Computed values

- RuBe4Cd3Sn8P16 [I-4, no. 82]: DFT-r2SCAN volume of the conventional unit cell 1417 Å³, number of formula units Z 2
- C6H6Te6 [P2_1/c, no. 14]: r²SCAN+D3(BJ) volume of the conventional unit cell (36 atoms) 672.6 Å³
- LiAlCr2V2O8 [Cmc2_1, no. 36]: r²SCAN+U volume of the unit cell 547.7 Å³, number of atoms in the cell 56, volume per atom 9.780 Å³
- PdSe [P4_2/m, no. 84]: DFT-PBEsol unit cell volume (16 atoms) 311.8 Å³, volume per atom 19.49 Å³
- FeB [P-6m2, no. 187]: DFT-PBEsol volume of the conventional unit cell (2 atoms) 15.89 Å³
- η-AuSn4 [Ccce, no. 68]: r²SCAN+rVV10 conventional cell volume 500.6 Å³, number of formula units Z 4
- NaCl-type BaTe: DFT-PBE cell volume (Z = 4) 356.2 Å³, volume per atom 44.53 Å³
- chalcopyrite CuInS2 [I-42d]: DFT-PBE unit-cell volume 349.4 Å³, number of formula units Z 4
- rutile VO2 [P4_2/mnm, no. 136]: DFT-PBEsol cell volume 57.66 Å³, number of atoms in the cell 6
- IrCoGeSi [P2_1, no. 4]: DFT-PBE conventional cell volume (8 atoms) 106.3 Å³
- Ba2CaMgZn2Se6 [C2/m, no. 12]: DFT-r2SCAN cell volume (Z = 2) 636.9 Å³
- Ti2Cu3Al [P63/mmc]: DFT-r2SCAN cell volume V (12 atoms) 166.9 Å³